Calculated properties

MACE-MPA-0+D3(BJ) (machine-learned potential) run on thortveitite-type In2Ge2O7 (C2/m, #12) finished: conventional cell volume = 291.4 Å³, number of atoms in the cell = 22, volume per atom = 13.25 Å³
r²SCAN run on Zr4Ni5Pt3Sn4 (P-43m) finished: conventional cell volume (Z = 1) = 265.1 Å³
r²SCAN run on V3NiPt (Cmcm, #63) finished: conventional cell volume = 259.9 Å³, number of formula units Z = 4
MACE-MPA-0 (machine-learned potential) run on FeCoNi6 (P4/mmm, #123) finished: conventional cell volume (Z = 1) = 88.58 Å³
r2SCAN+SOC run on L12 TaIr3 finished: conventional cell volume (4 atoms) = 59.21 Å³
OFR2 run on TaNbGa (I4mm) finished: conventional cell volume (Z = 2) = 100.6 Å³
r2SCAN+rVV10 run on CaTe2Br (P-3m1, #164) finished: conventional cell volume (8 atoms) = 258.0 Å³, volume per atom = 32.25 Å³
r²SCAN run on V5SiB2 (I4/mcm) finished: conventional cell volume (Z = 4) = 354.2 Å³, volume per atom = 11.07 Å³